Within HSE12s, IrCu₅ in R32, rhombohedral (-0.75% isotropic strain within the (101̄0) plane) is found to have a calculated VBM–CBM gap of 0.00 eV. Sr₃Ag₃In₈ in Immm, orthorhombic was studied in r2SCAN meta-GGA, where its L* value equals 83, its CIELAB a* (+ red, − green) equals 1, its yellowness (b*) equals -1 and its metric chroma C*ab equals 2. Within r2SCAN+rVV10, K₂PdSb₂ in Cmcm, orthorhombic is found to have a Vzz(Sb) of 22.7 ×10²¹ V/m², a Sb quadrupolar asymmetry parameter ηQ of 0.05, an absolute value of eQV_zz/h at the antimony nucleus of 298 MHz and a max. NQR freq. (Sb) of 89.4 MHz. Within DD-RSH-CAM, S vacancy in WMoSe2S2 in P-6m2 (remark: further charges may be stable) is found to have an E(0/−) - E_VBM of 1.04 eV and an E_CBM - E(0/−) of 0.27 eV.